compound, space group, functional, result
Ag2HgSnS4, "I-42m, #121", BEEF-vdW, unit cell volume (16 atoms) 419.5 Å³
copper(III) fluoride (CuF3), "P6322, #182", r²SCAN+D3(BJ)+SOC, unit cell volume 84.06 Å³; number of atoms in the cell 8
lithium hydrosulfide (LiHS), "Ama2, #40", DFT-PBE, unit cell volume (12 atoms) 192.2 Å³; volume per atom 16.02 Å³
Hf5TiS6, "P-62m, #189", DFT (LDA), unit cell volume (12 atoms) 191.7 Å³
HfPtO4, "I41md, #109", HSE06+D3, unit cell volume 277.3 Å³; number of formula units Z 4
Pb2Cd2SnTe5, "R3m, #160", PET-OMat-S (machine-learned potential), "unit cell volume (hexagonal axes, Z = 3) 966.8 Å³"
PbCe2ThGe4O16, "C222, #21", DFT-r2SCAN, unit cell volume 649.9 Å³; number of atoms in the cell 48
Ga3Al2SbAs4, R3m, MACE-MPA-0 (machine-learned potential), unit cell volume (hexagonal axes) 738.1 Å³; number of atoms in the cell 30